Simulation summary

Crystal, Space group, Method, Atomic volume [Å³/atom]
Mn₃As₂, "F4̄3m, cubic", r²SCAN, 20.7